| formula | symmetry | system | experiment | theory | remark | result |
|---|---|---|---|---|---|---|
| GaN3 | P-43m | - | - | HSE06 | - | net spin moment 0.00 μB per atom |
| CsRbGeSe2S | C2/m | - | - | r2SCAN+rVV10 | - | valence-band separation Ev1 − Ev2 0.01 eV |
| PtInGe | P4/nmm | - | - | r²SCAN | - | number of 4s electrons per germanium atom in filled states 1.5; normalized first moment of the occupied Ge 4s projected density of states about EF -8.56 eV; number of 4p electrons per germanium atom in filled states 2.5; normalized first moment of the occupied Ge 4p projected density of states about EF -3.96 eV |
| half-Heusler FeZrTe | - | - | - | r2SCAN with spin–orbit coupling | The undoped crystal's own electrons and holes change the coefficient by 10 μV/K or more up to 10¹⁸ per cm³ at 900 K, and the second set's often at heavier doping and lower temperature too. Those values hang on the gap, and on giving electrons and holes the same relaxation time. r2SCAN usually makes a gap too narrow. HSE06 gives these bands a gap of 1.77 eV | S (undoped, 900 K) 163 μV K⁻¹ |
| PbTiGe2O7 | C2 | on the lattice of CaTiGe2O7 | - | BEEF-vdW | - | directionally averaged hole effective mass (harmonic mean) 1.819 m0 |
| Ba2AuSi3 | Fmmm | - | - | r²SCAN | - | Ba 5d PDOS at EF (states/eV/Ba atom) 0.23; Au 5d PDOS at EF (states/eV/Au atom) 0.021; Si 3p PDOS at EF (states/eV/Si atom) 0.12 |
| Pd14AgGe | Amm2 | - | - | r²SCAN | - | volume 15.1 A^3/atom |
| stannous oxalate | C2/c | - | - | r2SCAN+rVV10 | - | volume 13.2 A^3/atom |
| Rb2PbHfSe4 | P2/m | - | - | LDA | doubtful: it includes the strain energy of another functional's geometry | ΔHf -1.13 eV per atom |
| elpasolite cesium lithium yttrium chloride | - | - | - | r²SCAN | - | net spin moment 0.00 μB per atom |
| Ni5Pt2Cu2 | C2/m | - | - | r2SCAN with spin–orbit coupling | - | magneto-crystalline anisotropy energy density K_MCA 1.02 MJ/m³; E_MAE 0.14 meV per magnetic atom; magnetocrystalline anisotropy field μ₀H_A 5.5 T; dimensionless magnetic hardness (κ) 2.42; upper limit of the energy product 44 kJ/m³; spin contribution to the magnetization 0.47 T |
| tantalum(V) oxide | C2 | - | Ta2O5 (phase not stated): band gap = 4.2 eV (300 K) | DD-RSH-CAM with spin-orbit coupling | - | calculated bandgap 4.64 eV |
| MgGa2SnAs4 | I-42m | electron transport | - | HSE06 with spin–orbit coupling | - | thermoelectric power at 900 K and a carrier density of 1e+18 cm⁻³ -356 μV K⁻¹; thermoelectric power at 900 K and a carrier density of 1e+19 cm⁻³ -197 μV K⁻¹; thermoelectric power at 900 K and a carrier density of 1e+20 cm⁻³ -133 μV K⁻¹ |
| Na5At4Cl | I4/mmm | - | - | r2SCAN+rVV10 shifted to the HSE06 gap | - | n(E ⊥ c) at 589 nm 1.99; refractive index along the c axis at 589 nm 1.98 |
| Sr2IrGe | Amm2 | - | - | r²SCAN | - | compression modulus 47 GPa |
| La2Ni4AgSi3 | P-4m2 | - | - | r²SCAN | - | ΔHf -0.59 eV per atom |